Computed values

When the cesium neptunium chloride Cs3NpCl6 (C2/m, No. 12) is calculated with r²SCAN+U, the convex hull distance ΔE_hull is 27 meV per atom and the mass density is 3.48 g/cm³.
When the potassium beryllium aluminum fluoride KBe2AlF8 (R-3m, No. 166) is calculated with DFT-r2SCAN, the convex hull distance ΔE_hull is 38 meV per atom, the cohesive energy is 5.13 eV/atom and the mass density is 2.38 g/cm³.
We ran r²SCAN+rVV10 on the cesium calcium protactinium selenide Cs2CaPaSe4 (P2/m, No. 10) and found that its convex hull distance ΔE_hull is 0.0 meV per atom, its cohesive energy is 4.50 eV/atom, its mass density is 5.30 g/cm³ and its SOC-corrected formation energy is -1.817 eV/atom.
We ran r²SCAN+rVV10 on F5OSbTl2 (I4mm, No. 107) and found that its convex hull distance ΔE_hull is 51 meV per atom, its cohesive energy is 3.77 eV/atom, its mass density is 6.71 g/cm³ and its SOC-corrected formation energy is -2.076 eV/atom.
When BaLaCrTiO6 (Pmma) is calculated with r²SCAN+U, the convex hull distance ΔE_hull is 22 meV per atom and the mass density is 6.42 g/cm³.
We ran r²SCAN+rVV10 on C6I17Pr12 (C2/c, No. 15) (remark: 4f levels left out) and found that its convex hull distance ΔE_hull is 0.0 meV per atom and its mass density is 5.45 g/cm³.
We ran DFT-r2SCAN on intermetallic TiTcGa (I4mm, No. 107) and found that its convex hull distance ΔE_hull is 0.0 meV per atom, its cohesive energy is 5.18 eV/atom and its mass density is 8.05 g/cm³.
When C2I9La5 (P-1, No. 2) is calculated with r²SCAN+rVV10, the convex hull distance ΔE_hull is 0.0 meV per atom, the cohesive energy is 4.64 eV/atom, the mass density is 5.43 g/cm³ and the SOC-corrected formation energy is -1.527 eV/atom.
When the rubidium silver fluoride Rb6AgF8 (P-1, No. 2) is calculated with DFT-r2SCAN, the convex hull distance ΔE_hull is 47 meV per atom, the cohesive energy is 3.51 eV/atom and the mass density is 4.17 g/cm³.
We ran DFT-r2SCAN on the sodium rhodium titanium sulfide Na3RhTi2S6 (C2/m, No. 12) and found that its convex hull distance ΔE_hull is 30 meV per atom, its cohesive energy is 4.33 eV/atom and its mass density is 3.51 g/cm³.
When BMgNaO3 (C2/c, No. 15) is calculated with DFT-r2SCAN, the convex hull distance ΔE_hull is 0.0 meV per atom, the cohesive energy is 5.54 eV/atom and the mass density is 2.97 g/cm³.
We ran r²SCAN+rVV10 on SnCl4 (P21/c) and found that its convex hull distance ΔE_hull is 0.0 meV per atom, its cohesive energy is 2.93 eV/atom, its mass density is 2.90 g/cm³ and its SOC-corrected formation energy is -1.180 eV/atom.
We ran r²SCAN+rVV10 on the cesium silver titanium telluride CsAgTiTe3 (P21/m, No. 11) and found that its convex hull distance ΔE_hull is 36 meV per atom, its cohesive energy is 3.55 eV/atom, its mass density is 5.83 g/cm³ and its SOC-corrected formation energy is -0.818 eV/atom.
We ran r²SCAN+U on Rb6NiSi2O8 (P-1) and found that its convex hull distance ΔE_hull is 23 meV per atom and its mass density is 3.92 g/cm³.
When AsCdK4P (R3m, No. 160) is calculated with r²SCAN+rVV10, the convex hull distance ΔE_hull is 0.0 meV per atom, the cohesive energy is 2.16 eV/atom and the mass density is 2.44 g/cm³.
We ran DFT-r2SCAN on the cesium manganese gallium hydride Cs2MnGaH6 (P-3m1, No. 164) and found that its convex hull distance ΔE_hull is 64 meV per atom, its cohesive energy is 2.33 eV/atom and its mass density is 4.19 g/cm³.